Computed values

When Cu2CdSiSe4 in Pmn21 is calculated with AMSET without the carriers' screening of phonons (r2SCAN's bands fitted to HSE06's, with spin-orbit coupling), the electron mobility at 600 K (AMSET) is 197 cm² V⁻¹ s⁻¹, the AMSET-calculated power factor (PF) at 600 K, maximised over electron concentration is 6.1 μW/(cm K²), the Seebeck coefficient calculated with AMSET at 600 K and an electron concentration of 10¹⁹ cm⁻³ is -165 uV/K, the peak dimensionless figure of merit for electron carriers at 600 K with an assumed phonon thermal conductivity κph is 0.30, the AMSET electron mobility along the second-best axis at 600 K is 204 cm² V⁻¹ s⁻¹ and the electron POP scattering rate at 600 K (undoped crystal) is 50.5 per ps.
When Mg3In2Se6 in R-3m, #166 (temperature: 600, bands: hse06, carriers: electrons, doping: 19) is calculated with AMSET without the carriers' screening of phonons (r2SCAN's bands fitted to HSE06's, with spin-orbit coupling), the electron mobility at 600 K (AMSET) is 57 cm² V⁻¹ s⁻¹, the AMSET electron mobility along the second-best axis at 600 K is 65 cm² V⁻¹ s⁻¹, the POP share of the total electron scattering rate at 600 K (pure crystal) is 98 %, the electron POP scattering rate at 600 K (undoped crystal) is 154.8 per ps, the AMSET carrier mobility at an n-type doping level of 10¹⁹ cm⁻³ and T = 600 K is 47 cm² V⁻¹ s⁻¹ and the electrical conductivity σ calculated with AMSET for 10¹⁹ cm⁻³ electron doping at 600 K is 75 S/cm.